## CrLiRbO₄ (P31c)
r2SCAN+rVV10 results
unit-cell volume (Z = 2): 223.4 Å³

## Cu₄PtAl (F-43m)
TPSS results
volume of the conventional unit cell (Z = 4): 303.5 Å³
volume per atom: 12.65 Å³

## In₄PBi₃ (Amm2)
MACE-MPA-0 (machine-learned potential) results
unit cell volume: 463.6 Å³
number of formula units Z: 2
volume per atom: 28.97 Å³

## Hg₃Sn₂Se₂Te₃ (R3m)
PET-OMat-S (machine-learned potential) results
cell volume V (hexagonal axes): 861.9 Å³
number of atoms in the cell: 30

## Ra2AuO3 (Immm)
r2SCAN results
cell volume V (12 atoms): 238.4 Å³

## Ga₂In₂NAs₃ (Cm)
PBE0 results
cell volume V: 349.8 Å³
number of formula units Z: 2

## GaMnB (Pmmm)
r2SCAN results
cell volume (12 atoms): 142.0 Å³

## Ga₂B₄AsSb₅ (Pmm2)
PBEsol results
unit cell volume (Z = 1): 242.9 Å³

## L21 InAu₂Th
r2SCAN results
unit cell volume (Z = 4): 364.8 Å³
volume per atom: 22.80 Å³

## Rh₃Ti₅ (Im-3m)
PBE results
unit cell volume (16 atoms): 243.0 Å³

## ordered Mg₀.₆₂₅Cd₀.₃₇₅S (P222)
PBEsol results
volume of the unit cell: 373.3 Å³
number of atoms in the cell: 16
volume per atom: 23.33 Å³

## MoRe₂Ti (Fm-3m)
BEEF-vdW results
cell volume: 244.4 Å³
number of formula units Z: 4
volume per atom: 15.28 Å³

## CsCl-type caesium iodide (Pm-3m)
PET-MAD-S 1.6 (machine-learned potential) results
unit-cell volume (Z = 1): 97.34 Å³

## FeHf₂Ge₂ (C2/m)
r2SCAN results
unit cell volume: 333.8 Å³
number of atoms in the cell: 20

## Y₂GeO (I-42d)
r2SCAN results
cell volume V (Z = 4): 338.2 Å³

## D023 HfAl3 (I4/mmm)
PBEsol results
cell volume: 268.5 Å³
number of atoms in the cell: 16

## HgCd₂MgTe₄ (I-4)
MACE-MPA-0+D3(BJ) (machine-learned potential) results
volume of the unit cell: 555.5 Å³
number of formula units Z: 2

## InSc₂S (R-3m)
r2SCAN+rVV10 results
unit-cell volume (hexagonal axes, 12 atoms): 247.9 Å³

## W₆La₂BaSi₆C₃ (P4/mmm)
r2SCAN results
unit cell volume: 302.4 Å³
number of atoms in the cell: 18

## palladium monosilicide (P2₁3)
MACE-MPA-0 (machine-learned potential) results
conventional cell volume (8 atoms): 113.2 Å³

## CdIn2Te4 (I-42m)
TM results
unit cell volume (14 atoms): 485.3 Å³

## AuMnTl₂Br₆ (P1)
r2SCAN+U+rVV10 results
unit cell volume (10 atoms): 295.7 Å³
volume per atom: 29.57 Å³

## senarmontite (antimony sesquioxide)
r2SCAN0 results
unit cell volume: 1436 Å³
number of atoms in the cell: 80

## W₃Ba₂O₁₀ (C2/m)
r2SCAN+U results
volume of the conventional unit cell: 818.4 Å³
number of formula units Z: 4

## c-elemental silicon
r2SCAN results
volume of the unit cell (8 atoms): 161.4 Å³

## NiCo₂RuSi₈ (C2/m)
PBEsol results
conventional cell volume (Z = 2): 315.5 Å³

## Mn2AsBr (P3m1)
LDA results
remark: doubtful: it relaxed to a cell whose proportions differ from the given one's by over 8%
cell volume V (4 atoms): 70.43 Å³
volume per atom: 17.61 Å³

## Ti₅Zr₄As₂ (Pbam)
LDA results
unit cell volume: 387.9 Å³
number of atoms in the cell: 22

## Hf₂CaSrO₆ (P4/mmm)
MS2 results
unit-cell volume: 136.2 Å³
number of formula units Z: 1

## Pd₃IrY₄ (Pmm2)
r2SCAN results
unit cell volume (Z = 1): 176.2 Å³
volume per atom: 22.02 Å³

## Sr2AgGa (P4/mmm)
LDA results
unit cell volume: 107.3 Å³
number of atoms in the cell: 4

## Nb₃ZrC₂N₂ (P4/mmm)
r2SCAN results
conventional cell volume: 90.89 Å³
number of atoms in the cell: 8
volume per atom: 11.36 Å³